First-principles data

* Cr3Rh4Ga in I4/mmm: r2SCAN meta-GGA largest local spin moment inside an integration sphere 2.92 μB
* Sc6WO12 in R-3, rhombohedral: r2SCAN meta-GGA high-frequency relative permittivity 4.82, ionic contribution to the dielectric constant 25.3, optical index n 2.19, double refraction 0.051, sub-gap reflectivity R 0.140, electronic polarizability 28.8 Å³ per formula unit
* ZnSnSb2 in I-42d, (101) surface, ending in half a plane of Sb over Zn: r2SCAN+rVV10 E_surf 0.72 J m-2
* Pr2Tl in Pmmn, orthorhombic: r2SCAN meta-GGA average frequency weighted by the Pr partial VDOS 79 1/cm, average frequency weighted by the Tl partial VDOS 65 1/cm